Simulation summary

Crystal	Symmetry	Method	Unit cell volume [Å³]	Number of atoms in the cell
In2SeBr4	#139	HSE06	508.8	14